DFT-PBEsol predicts that tetragonal AlTiY in No. 129 has a conventional cell volume (Z = 2) of 132.1 Å³.
DFT-PBE predicts that trigonal Au3CsSe2 in No. 164 has a conventional cell volume of 207.7 Å³, a number of atoms in the cell of 6 and a volume per atom of 34.61 Å³.
WC predicts that AgGaI4 in I-4 has a conventional cell volume of 460.5 Å³ and a number of formula units Z of 2.
DFT-r2SCAN gives ZrWN in Cm a conventional cell volume of 248.3 Å³ and a number of atoms in the cell of 18.
DFT-r2SCAN gives Ca2Pt4Al3Ge in P-4m2 a conventional cell volume (Z = 1) of 186.5 Å³.
DFT-r2SCAN predicts that TaMoB in Cmcm has a conventional cell volume (Z = 4) of 153.2 Å³.
DFT-r2SCAN predicts that orthorhombic Ga8Ir4Si in No. 64 has a conventional cell volume (Z = 4) of 808.6 Å³.
rVV10 predicts that tetragonal lanthanum oxytelluride in No. 139 has a conventional cell volume (10 atoms) of 229.4 Å³.
r²SCAN+U predicts that triclinic Sn7RhFe8La8Ca8O48 in No. 1 has a conventional cell volume of 988.0 Å³ and a number of atoms in the cell of 80.
MEAM (force field) gives Fe2Pt7 in P-31m a conventional cell volume of 129.2 Å³, a number of formula units Z of 1 and a volume per atom of 14.36 Å³.
DFT (LDA) predicts that hexagonal WSeTe in No. 186 has a conventional cell volume (6 atoms) of 130.3 Å³ and a volume per atom of 21.72 Å³.
DFT-r2SCAN predicts that monoclinic FeSbTe in No. 14 has a conventional cell volume (Z = 4) of 246.0 Å³ and a volume per atom of 20.50 Å³.
r²SCAN+U predicts that BaCaMn2O5 in P4/mmm has a conventional cell volume (Z = 1) of 112.1 Å³ and a volume per atom of 12.46 Å³.
PET-OMat-S (machine-learned potential) predicts that Zn3HgSe2Te2 in Amm2 has a conventional cell volume of 452.5 Å³, a number of atoms in the cell of 16 and a volume per atom of 28.28 Å³.
PBE+U predicts that Hf3ZrO8 in Pm-3m has a conventional cell volume of 131.4 Å³, a number of formula units Z of 1 and a volume per atom of 10.95 Å³.
DFT-PBE predicts that orthorhombic NiLa3 in No. 62 has a conventional cell volume of 486.2 Å³, a number of formula units Z of 4 and a volume per atom of 30.39 Å³.
rev-vdW-DF2 gives orthorhombic elemental selenium in No. 58 a conventional cell volume (24 atoms) of 707.0 Å³ and a volume per atom of 29.46 Å³.
rSCAN gives Ta2TiWC2 in P3m1 a conventional cell volume (Z = 1) of 79.06 Å³.
DFT-PBEsol gives Si2CGe in R3m a conventional cell volume (hexagonal axes) of 188.2 Å³ and a number of atoms in the cell of 12.
DFT-r2SCAN gives rhombohedral HgBa2B2O6 in No. 166 a conventional cell volume (hexagonal axes) of 465.6 Å³ and a number of atoms in the cell of 33.
SevenNet-0 (machine-learned potential) gives orthorhombic AlGaNSb in No. 25 (remark: doubtful: it relaxed to a cell whose proportions differ from the given one's by over 8%) a conventional cell volume of 75.42 Å³ and a number of formula units Z of 1.
DFT-r2SCAN predicts that GaAl3N4 in P-4m2 has a conventional cell volume of 85.27 Å³ and a number of atoms in the cell of 8.
DFT-r2SCAN gives wurtzite magnesium monosulfide a conventional cell volume (Z = 2) of 90.72 Å³ and a volume per atom of 22.68 Å³.
r²SCAN+SOC predicts that tetragonal Au3PdSc2 in No. 99 has a conventional cell volume of 107.1 Å³ and a number of atoms in the cell of 6.
DFT-r2SCAN gives cubic IrMoTa2 in No. 225 a conventional cell volume of 259.8 Å³ and a number of formula units Z of 4.
DFT-r2SCAN gives hexagonal Ir3LaGe2 in No. 191 a conventional cell volume (6 atoms) of 106.2 Å³.
HSEsol predicts that orthorhombic Cu3PSe3S in No. 31 has a conventional cell volume (Z = 2) of 307.0 Å³ and a volume per atom of 19.19 Å³.
DFT-PBEsol predicts that Hf2CuRh in P4/mmm has a conventional cell volume (Z = 1) of 66.49 Å³.
r²SCAN+U gives Ca2CoTeO6 in P21/c a conventional cell volume of 235.8 Å³ and a number of formula units Z of 2.
vdW-DF-cx gives hexagonal WSnS4 in No. 187 a conventional cell volume (6 atoms) of 119.8 Å³.
PET-MAD-S 1.6 (machine-learned potential) predicts that rhombohedral Hg2Li2PSb in No. 160 has a conventional cell volume (hexagonal axes) of 397.0 Å³ and a number of formula units Z of 3.
DFT-PBEsol gives monoclinic Sn2Ge5Se3Te4 in No. 8 a conventional cell volume (Z = 2) of 741.7 Å³.